Task: estimate the r²SCAN+rVV10 result for a-Hf₂₈.₅Al₁₁.₆O₃₀.₅N₂₉.₃ (remark: a learned potential made the glass).
Answer: high-frequency relative permittivity (ε∞) 5.44 and εs 21.7

Task: estimate the r²SCAN+rVV10 result for ZrS₂ (zirconium disulfide) (space group P6₃mc).
Answer: atomic volume 23.1 Å^3/atom